First-principles data

When AlInAu3La (P2/m, monoclinic) is calculated with RPBE, the cell volume V is 133.6 Å³ and the number of formula units Z is 1.

When Co2Th (Fd-3m, cubic) is calculated with SevenNet-0 (machine-learned potential), the unit-cell volume (Z = 8) is 386.6 Å³.

When Ti3Zr2Sb4Te (P-3m1, trigonal) is calculated with r²SCAN, the volume of the conventional unit cell (Z = 2) is 465.2 Å³ and the volume per atom is 23.26 Å³.

When wurtzite InSb (P6_3mc, hexagonal) is calculated with GGA-PBEsol, the conventional cell volume (4 atoms) is 140.6 Å³.

When TiSb2S5 (P2, monoclinic) is calculated with vdW-DF-cx, the volume of the conventional unit cell (Z = 1) is 212.2 Å³.

When ordered Cs0.5Rb0.5HS (Pm, monoclinic) is calculated with MACE-MPA-0 (machine-learned potential), the conventional cell volume (6 atoms) is 179.2 Å³.

When ordered Cd0.75Zn0.25S (P-43m, cubic) is calculated with PET-OMat-S+D3(BJ) (machine-learned potential), the volume of the conventional unit cell (8 atoms) is 189.1 Å³ and the volume per atom is 23.63 Å³.

We ran BEEF-vdW on AlZnAu4Zr2 (P-3m1, trigonal) and found that its cell volume (Z = 1) is 153.0 Å³.

We ran r²SCAN+rVV10 on dolomite-type BaSnB2O6 and found that its volume of the conventional unit cell (hexagonal axes, Z = 3) is 382.8 Å³ and its volume per atom is 12.76 Å³.

We ran r²SCAN on SnAgSbSe3 (Pmn2_1, orthorhombic) and found that its unit cell volume is 723.4 Å³ and its number of atoms in the cell is 24.

We ran r²SCAN on Al24SnGe4TcO48 (C2/m, monoclinic) and found that its unit-cell volume (156 atoms) is 1572 Å³ and its volume per atom is 10.08 Å³.

We ran r²SCAN+D3(BJ) on B2NP (Cmm2) and found that its unit-cell volume is 102.9 Å³ and its number of atoms in the cell is 8.

We ran r²SCAN on ZnS3 (Fdd2) and found that its volume of the conventional unit cell (Z = 8) is 668.5 Å³.

We ran r²SCAN+rVV10 on FeCsSbAs (I4/mmm, tetragonal) and found that its conventional cell volume (16 atoms) is 478.1 Å³.

When AgPt2Hf (P4/mmm, tetragonal) is calculated with r²SCAN, the unit cell volume (Z = 1) is 67.84 Å³.

When Ac2SnO (Cmcm) is calculated with r²SCAN, the unit cell volume (16 atoms) is 493.6 Å³.

When AlB3O6 (P2_1, monoclinic) is calculated with r²SCAN+rVV10, the unit cell volume (20 atoms) is 170.4 Å³ and the volume per atom is 8.520 Å³.

When Ti4Ga2N3 (P-3m1, trigonal) is calculated with r²SCAN, the unit-cell volume (9 atoms) is 107.1 Å³.

We ran GGA-PBE on Cs4PtI2 (Fd-3m) and found that its unit cell volume (Z = 8) is 3661 Å³ and its volume per atom is 65.37 Å³.

We ran GGA-PBEsol on Y6As5Bi (C2/m, monoclinic) and found that its cell volume is 595.3 Å³, its number of atoms in the cell is 24 and its volume per atom is 24.81 Å³.

When Cu (Fm-3m) is calculated with GGA-PBE, the volume of the unit cell is 48.02 Å³ and the number of atoms in the cell is 4.

We ran r²SCAN-L on Mo2WH3 (Cmcm) and found that its unit-cell volume is 211.5 Å³, its number of formula units Z is 4 and its volume per atom is 8.813 Å³.

When ZnMoN2 (P63mc) is calculated with r²SCAN, the unit cell volume (Z = 2) is 84.00 Å³.

We ran HSE on TaBa2TlO6 (Fm-3m, cubic) and found that its unit cell volume (Z = 4) is 594.4 Å³ and its volume per atom is 14.86 Å³.